According to r2SCAN, V₄SiTe₄Se₄ [#216] has a lead of the best altermagnetic order over the best other of -21.4 meV per magnetic atom.